Computed values

Within r2SCAN, ZrSiC$_{2}$ (space group P3m1) is found to have a bulk modulus B$_{0}$ of 201 GPa.
Within PET-OMAD-S (machine-learned potential), VWSi$_{4}$ (space group P4/mmm) is found to have a bulk modulus B$_{0}$ of 194 GPa.
antiperovskite Y$_{3}$TlC (space group Pm$\bar{3}$m) was studied in r2SCAN, where its bulk modulus B$_{0}$ equals 83 GPa.
BaMg$_{2}$Si$_{2}$ (space group I4/mmm) was studied in PET-OMAD-S (machine-learned potential), where its bulk modulus B$_{0}$ equals 48 GPa.